Computed values

| formula | symmetry | functional | result |
|---|---|---|---|
| B3 BeSe | - | PBEsol, quasi-harmonic to first order | direction-averaged linear CTE at 300 K from PBEsol 7.2 ×10⁻⁶ K⁻¹; average linear thermal expansion coefficient from 300 to 1000 K calculated with PBEsol 9.1 ×10⁻⁶ K⁻¹; thermodynamic Gruneisen parameter γth from PBEsol at T = 300 K 0.87 |
| CsCl2 | R-3m, No. 166 | PBE | density 2.23 g/cm^3; E_compound − E_competing phases 29 meV/atom; cohesion energy 2.57 eV atom⁻¹ |